crystal	space group	functional	result
Zr3AlS	Cmcm	LDA	unit cell volume 381.7 Å³; number of atoms in the cell 20; volume per atom 19.08 Å³
InS$_{3}$Y	Pnma, No. 62	r²SCAN	unit cell volume (20 atoms) 442.5 Å³; volume per atom 22.12 Å³
Ba$_{3}$MgTl	Cmcm, No. 63	r2SCAN+rVV10	unit cell volume (Z = 4) 874.4 Å³; volume per atom 43.72 Å³
GeSi	P3m1, No. 156	PET-MAD-S 1.6 (machine-learned potential)	unit cell volume 128.4 Å³; number of formula units Z 3
Ag$_{2}$As$_{2}$LaSr	P$\bar{3}$m1, No. 164	PET-OMat-S (machine-learned potential)	unit cell volume 149.3 Å³; number of atoms in the cell 6; volume per atom 24.88 Å³
BC$_{2}$Zn$_{2}$	I4/mmm, No. 139	PBEsol	unit cell volume 103.9 Å³; number of atoms in the cell 10; volume per atom 10.39 Å³
C$_{3}$Ge$_{2}$Si$_{5}$	P3m1, No. 156	PET-MAD-S 1.6 (machine-learned potential)	unit-cell volume 135.2 Å³; number of formula units Z 1
HgK$_{2}$SnTe$_{4}$	I$\bar{4}$2m, No. 121	r2SCAN+rVV10	unit cell volume 540.0 Å³; number of formula units Z 2